First-principles data

Q: What does r²SCAN give for hexagonal RuFeP (No. 189)?
A: The K$_0$ is 238 GPa.

Task: estimate the LAK result for CuSiO3·H2O (R-3).
Answer: K$_0$ 101 GPa